Calculated properties

Cr2Lu2C3 (C2/m)
functional: r²SCAN
unit-cell volume: 177.9 Å³
number of formula units Z: 2

CrMgBaF7 (P21/c)
functional: r2SCAN+U
unit-cell volume (40 atoms): 516.0 Å³

CuNi2Ru2 (C2/m)
functional: MACE-MPA-0 (machine-learned potential)
unit-cell volume: 124.7 Å³
number of formula units Z: 2
volume per atom: 12.47 Å³

MoLa6S12 (R-3)
functional: HSE
unit-cell volume (hexagonal axes, 57 atoms): 1505 Å³

Bi2Sb2STe5 (P2/m)
functional: PET-OMat-S+D3(BJ) (machine-learned potential)
unit-cell volume: 311.3 Å³
number of formula units Z: 1
volume per atom: 31.13 Å³

PtCoMoTa (Pmmm)
functional: DFT-LDA
unit-cell volume: 56.10 Å³
number of formula units Z: 1

NbK4Sb3O12 (R-3m)
functional: r²SCAN
unit-cell volume (hexagonal axes): 873.6 Å³
number of formula units Z: 3

YCu (Pm-3m)
functional: GGA-PBEsol
unit-cell volume (Z = 1): 40.13 Å³

NiCo2Ti (P4/mmm)
functional: r2SCAN+rVV10
remark: doubtful
unit-cell volume (Z = 1): 45.76 Å³
volume per atom: 11.44 Å³

Ba3In3Ge2TaO14 (P321)
functional: HSE
unit-cell volume (23 atoms): 368.9 Å³

ZnPt12Co3 (P4/mmm)
functional: r²SCAN
unit-cell volume (Z = 1): 232.8 Å³

La2TeI2 (R-3m)
functional: vdW-DF3-opt2
unit-cell volume (hexagonal axes): 567.6 Å³
number of formula units Z: 3
volume per atom: 37.84 Å³

MgYCu2 (P63/mmc)
functional: GGA-PBEsol
unit-cell volume: 144.5 Å³
number of atoms in the cell: 8

CoB2O4 (Pc)
functional: r2SCAN+U
unit-cell volume (Z = 2): 118.4 Å³
volume per atom: 8.460 Å³

IrMn3Si (P213)
functional: r²SCAN
unit-cell volume: 278.0 Å³
number of atoms in the cell: 20
volume per atom: 13.90 Å³

Nb3HfC2N2 (P3m1)
functional: GGA-PBEsol
unit-cell volume: 91.66 Å³
number of atoms in the cell: 8